First-principles data

monoclinic BeGeAsP in #9 | r2SCAN | mean electron effective mass: 0.38 m_e
triclinic C₂₈H₁₄F₁₀N₄ in #2 | r2SCAN+rVV10 | mean electron effective mass: 4.30 m_e
monoclinic Sr₂AuAsO₆ in #12 | HSEsol | mean electron effective mass: 2.86 m_e
RbOsF6 in R-3m | MS-B86bl (remark: doubtful) | mean electron effective mass: 8.96 m_e
Pb2SSe, sheet, +0.8% biaxial strain in its plane | r2SCAN | mean electron effective mass: 0.17 m_e
orthorhombic RbNaReH₉ in #62 | r2SCAN | mean electron effective mass: 3.80 m_e
monoclinic GaSnF₅ in #15 | r2SCAN | mean electron effective mass: 1.00 m_e
monoclinic Ba₃Sn₂P₄ in #15 | r2SCAN+rVV10 | mean electron effective mass: 0.24 m_e
triclinic C₃₂H₂₆N₂ in #2 | r2SCAN+rVV10 | mean electron effective mass: 7.40 m_e
monoclinic Ge₂H₆Zn in #14 | r2SCAN+D3(BJ) | mean electron effective mass: 0.45 m_e
trigonal ordered Mg₀.₂₅Cd₀.₂₅Zn₀.₅O in #156 | PBEsol | mean electron effective mass: 0.15 m_e
Fe3Sb2O4Br4 in Cmce | r2SCAN+U+rVV10 | mean electron effective mass: 1.20 m_e
monoclinic BiRuTe in #14 | r2SCAN | mean electron effective mass: 0.50 m_e
monoclinic SrZn₂F₆ in #12 | r2SCAN | mean electron effective mass: 0.55 m_e
monoclinic Ag₂V₂O₇ in #12 | r2SCAN | mean electron effective mass: 1.60 m_e
monoclinic CaSnO₃ in #15 | r2SCAN | mean electron effective mass: 0.39 m_e
tetragonal Ga₂Po₅ in #87 | r2SCAN+rVV10 | mean electron effective mass: 0.15 m_e
rhombohedral Co₅AlO₈ in #166 | r2SCAN+U | mean electron effective mass: 1.10 m_e
Tl3PmHo2Se6 in C2/m | r2SCAN+rVV10 | mean electron effective mass: 0.75 m_e
YAgS2 in P-3m1 | PBEsol | mean electron effective mass: 0.41 m_e
rhombohedral Mn₃SnCl₈ in #166 | r2SCAN+U+rVV10 | mean electron effective mass: 3.50 m_e
rhombohedral Co₃Sb₄O₆F₆ in #146 | r2SCAN+U | mean electron effective mass: 0.60 m_e
trigonal Cs₃Hg₂NiF₉ in #164 | r2SCAN+U | mean electron effective mass: 0.45 m_e
BaSn3O4 in P-62c | r2SCAN | mean electron effective mass: 0.53 m_e
cubic Cs₂BiPaO₆ in #225 | r2SCAN | mean electron effective mass: 0.47 m_e
tetragonal NaPb₂LaS₄ in #139 | r2SCAN+rVV10 | mean electron effective mass: 0.21 m_e
monoclinic LiSr₂B₅O₁₀ in #11 | r2SCAN | mean electron effective mass: 0.65 m_e
orthorhombic ordered GeS₀.₇₅Te₀.₂₅ in #38 | r2SCAN (remark: doubtful: the gap is so narrow that the bands may be inverted) | mean electron effective mass: 0.19 m_e
monoclinic ordered Zn₀.₅Hg₀.₅S in #11 | GLLB-SC | mean electron effective mass: 0.21 m_e
monoclinic LiIn₂S₃I in #8 | PBEsol | mean electron effective mass: 0.24 m_e
orthorhombic C₆H₆ClN in #62 | r2SCAN+rVV10 | mean electron effective mass: 0.99 m_e
monoclinic Ag₂CuRhF₆ in #14 | r2SCAN | mean electron effective mass: 0.50 m_e